CuBr-IV was studied in r2SCAN+rVV10, where its unit-cell volume (4 atoms) equals 85.36 Å³.
orthorhombic Pb2MgHgS4 [Pmm2] was studied in SevenNet-0 (machine-learned potential), where its unit-cell volume equals 188.4 Å³, its number of atoms in the cell equals 8 and its volume per atom equals 23.56 Å³.
Within r2SCAN+rVV10, rhombohedral AcHIBr [R3m] is found to have a unit-cell volume (hexagonal axes) of 362.0 Å³ and a number of atoms in the cell of 12.
Within DFT (r2SCAN), rhombohedral Ca4MnTa3N8 [R-3m] is found to have a unit-cell volume (hexagonal axes, 48 atoms) of 581.8 Å³ and a volume per atom of 12.12 Å³.
Within DFT (PBEsol), cubic PbTiO3 [Pm-3m] is found to have a unit-cell volume (Z = 1) of 60.15 Å³ and a volume per atom of 12.03 Å³.
hexagonal ZrBeB [P-6m2] was studied in r2SCAN+rVV10, where its unit-cell volume equals 35.10 Å³ and its number of atoms in the cell equals 3.
Within DFT (LDA), Pb2SiGe3 [Cm] is found to have a unit-cell volume of 311.2 Å³, a number of atoms in the cell of 12 and a volume per atom of 25.93 Å³.
Within DFT (PBEsol), monoclinic GdYO4 [Cm] is found to have a unit-cell volume (12 atoms) of 154.6 Å³ and a volume per atom of 12.88 Å³.